Calculated properties

1. NaBaZr$_{2}$F$_{11}$ (No. 88): r2SCAN electric field gradient V$_{zz}$ at Na 1.29 ×10²¹ V/m², sodium electric field gradient (EFG) asymmetry parameter 0.35, modulus of the sodium nuclear quadrupole coupling e²Qq/h 3.23 MHz, highest Na NQR frequency 1.65 MHz, electric field gradient V$_{zz}$ at Ba -5.91 ×10²¹ V/m², barium electric field gradient (EFG) asymmetry parameter 0.97
2. ScZr$_{2}$Ru (No. 71): r2SCAN electric field gradient V$_{zz}$ at Sc -2.42 ×10²¹ V/m², scandium electric field gradient (EFG) asymmetry parameter 0.87, modulus of the scandium nuclear quadrupole coupling e²Qq/h 12.9 MHz, highest Sc NQR frequency 2.53 MHz, electric field gradient V$_{zz}$ at Zr 7.41 ×10²¹ V/m², zirconium electric field gradient (EFG) asymmetry parameter 0.28
3. MoNi$_{2}$B$_{4}$ (No. 71): r2SCAN electric field gradient V$_{zz}$ at Mo 4.81 ×10²¹ V/m², molybdenum electric field gradient (EFG) asymmetry parameter 0.02, modulus of the molybdenum nuclear quadrupole coupling e²Qq/h 2.56 MHz, highest Mo NQR frequency 0.767 MHz, electric field gradient V$_{zz}$ at Ni 5.18 ×10²¹ V/m², nickel electric field gradient (EFG) asymmetry parameter 0.74
4. K$_{2}$Mo$_{2}$O$_{5}$(SeO$_{3}$)$_{2}$ (No. 62): r2SCAN electric field gradient V$_{zz}$ at Mo -5.20 ×10²¹ V/m², molybdenum electric field gradient (EFG) asymmetry parameter 0.75, modulus of the molybdenum nuclear quadrupole coupling e²Qq/h 2.76 MHz, highest Mo NQR frequency 0.763 MHz, electric field gradient V$_{zz}$ at Se -35.8 ×10²¹ V/m², selenium electric field gradient (EFG) asymmetry parameter 0.21